Calculated properties

K₂PaTaO₆ (P4mm) was studied in r2SCAN, where its electron mass (in the ab plane) equals 27 m_e and its electron mass (along c) equals 18 m_e.
Tl2Te3O7 (P-1) was studied in r2SCAN, where its electron mass (at 11° from [01−1]) equals 0.54 m_e, its electron mass (at 25° from [011]) equals 0.76 m_e and its electron mass (at 17° from a) equals 3.4 m_e.
Within r2SCAN+U+rVV10, Mn3In2Cl8 (C2/m) is found to have an electron mass (normal to the ab plane) of 4.2 m_e, an electron mass (along b) of 5.0 m_e and an electron mass (along a) of 5.6 m_e.
C₁₁H₇Cl₂NS (P2₁) was studied in r2SCAN+rVV10, where its electron mass (along b) equals 3.4 m_e, its electron mass (at 5° from [10−1]) equals 3.8 m_e and its electron mass (at 15° from [101]) equals 8.8 m_e.
Mg₃O(OH)₄ (P3̄m1) was studied in r2SCAN+rVV10, where its electron mass (in the ab plane) equals 0.46 m_e and its electron mass (along c) equals 0.48 m_e.
BaTi(PO₄)₂ (P3̄m1) was studied in r2SCAN, where its electron mass (in the ab plane) equals 1.1 m_e and its electron mass (along c) equals 20 m_e.
Within r2SCAN, CsCmMo₂O₈ (Pccm) is found to have an electron mass (along a) of 2.2 m_e, an electron mass (along c) of 2.8 m_e and an electron mass (along b) of 43 m_e.
K2(HF)4(HF2)F (P21/c) was studied in r2SCAN, where its electron mass (at 2° from the normal to the bc plane) equals 0.59 m_e and its electron mass (across that direction) equals 0.61 m_e.